Computed values

According to PBE, Ba1 Cr1 F4 (space group I4/mcm) has a net magnetic moment of 0.00 μB/formula unit.

According to PBE+U, Cs2 F8 Mn1 V1 (space group P2/c) (remark: another spin order may be lower) has a net magnetic moment of 6.0 μB/formula unit.

At the r2SCAN level, In2 Mn1 (space group P4/mmm) shows a net magnetic moment of 0.00 μB/formula unit.

At the r2SCAN level, Na2Cd11 (space group Pm-3) shows a net magnetic moment of 0.00 μB/formula unit.

At the r2SCAN level, NdCuAl (space group P-62m) (remark: other calculations of this phase find no net moment) shows a net magnetic moment of 3.43 μB/formula unit.

At the TM level, Zn3CoN (space group P4/mmm) (remark: another spin order may be lower) shows a net magnetic moment of 0.75 μB/formula unit.

According to r²SCAN+rVV10, Pu1 Te3 Tl2 (space group C2/m) has a net magnetic moment of 0.00 μB/formula unit.

According to r2SCAN, F4 Tc1 (space group I-42m) has a net magnetic moment of 0.00 μB/formula unit.

According to r2SCAN, Co4 Hf1 Y1 (space group F-43m) has a net magnetic moment of 3.76 μB/formula unit.

According to r2SCAN, La2 Nd2 O5 (space group C2/m) (remark: 4f moments left out) has a net magnetic moment of 0.00 μB/formula unit.

According to r²SCAN+rVV10, Ar1 Se2 (space group P6/mmm) has a net magnetic moment of 0.00 μB/formula unit.

At the r2SCAN level, Ni1 Sb2 Y1 (space group P4/nmm) shows a net magnetic moment of 0.00 μB/formula unit.

At the r²SCAN+U level, Bi1 O6 Ti1 W1 (space group C2) shows a net magnetic moment of 1.00 μB/formula unit.

At the r2SCAN level, Mg1 N12 Na2 (space group P2/m) shows a net magnetic moment of 0.00 μB/formula unit.

At the r2SCAN level, Ag1 Cs1 F6 Rb2 (space group P21/c) shows a net magnetic moment of 0.00 μB/formula unit.

According to r2SCAN, In1 Ir1 O4 (space group P21/c) has a net magnetic moment of 0.00 μB/formula unit.

According to PBE, Co5 Ni1 P3 (space group Amm2) (remark: another spin order may be lower) has a net magnetic moment of 2.22 μB/formula unit.

According to r2SCAN, H4 Sc1 Ti1 (space group P4/mmm) has a net magnetic moment of 0.00 μB/formula unit.

According to r2SCAN, Ba2 S4 Si1 (space group Ama2) has a net magnetic moment of 0.00 μB/formula unit.

According to r²SCAN+D3(BJ), Se6 Te1 V2 (space group P-31m) (remark: another spin order may be lower) has a net magnetic moment of 2.25 μB/formula unit.

According to r2SCAN, In2 S1 Se2 (space group I41md) has a net magnetic moment of 0.00 μB/formula unit.

At the r²SCAN+rVV10 level, C8H9CoNO6 (space group P-1) shows a net magnetic moment of 0.00 μB/formula unit.

According to r2SCAN, Al1 Cu6 Zn2 (space group Immm) has a net magnetic moment of 0.00 μB/formula unit.

At the r2SCAN level, V6PdGa (space group Pm-3) shows a net magnetic moment of 0.00 μB/formula unit.

According to r²SCANh, N2 W1 Zn1 (space group P63mc) has a net magnetic moment of 0.00 μB/formula unit.

According to SOGGA, Fe2 Ni3 Pd2 (space group C2/m) has a net magnetic moment of 8.24 μB/formula unit.

At the LDA level, NbAlCo4 (space group F-43m) shows a net magnetic moment of 0.00 μB/formula unit.

According to HSE06, Mg3Zn5O8 (space group Pmn21) has a net magnetic moment of 0.00 μB/formula unit.

At the PBEsol level, Co3 Ir1 Ta1 Ti1 (space group R3m) (remark: another spin order may be lower) shows a net magnetic moment of 1.08 μB/formula unit.

At the r²SCAN+rVV10 level, Ac1 In1 Te2 (space group Fm-3m) shows a net magnetic moment of 0.00 μB/formula unit.

At the optB86b-vdW level, V2CAs (space group P63/mmc) shows a net magnetic moment of 0.00 μB/formula unit.

At the r2SCAN level, Pt3 Rh2 Sn1 (space group Fddd) shows a net magnetic moment of 1.73 μB/formula unit.